Calculated properties

- Sr4As2Te (space group I-42d), neutral vacancy on the tellurium sublattice: r2SCAN+rVV10 change of the net moment by a vacancy 0.00 μB
- Mn4ScN5 (space group C2/m), neutral vacancy on the nitrogen sublattice: r²SCAN change of the net moment by a vacancy 0.02 μB
- Ba2NbN3 (space group C2/c), neutral vacancy on the nitrogen sublattice: r²SCAN change of the net moment by a vacancy 1 μB
- ferberite (ferrous tungstate) (space group P2/c), neutral vacancy on the tungsten sublattice: r²SCAN change of the net moment by a vacancy 0.00 μB
- ordered Sr0.5Ca0.5N (space group C2/m), neutral vacancy on the nitrogen sublattice: r²SCAN change of the net moment by a vacancy 0.96 μB
- CdPtO3 (space group R-3), neutral vacancy on the oxygen sublattice: r²SCAN change of the net moment by a vacancy 0.00 μB
- Cu2InAlTe4 (space group I-4), neutral Te vacancy: r2SCAN+rVV10 change of the net moment by a vacancy 0.00 μB
- Ba2Ga3Ge (space group Pmm2), neutral Ga vacancy: r2SCAN+rVV10 change of the net moment by a vacancy 0.00 μB
- Ag2HgGeTe4 (space group I-4), neutral vacancy on the germanium sublattice: r2SCAN+rVV10 change of the net moment by a vacancy 0.00 μB
- K3AsSe3 (space group P213), neutral As vacancy: r2SCAN+rVV10 change of the net moment by a vacancy 1 μB